{"formula": "inverse perovskite La3InN", "case": "neutral vacant La site (Va_La), La-rich", "xc": "r²SCAN+rVV10", "unrelaxed formation energy [eV]": 3.33}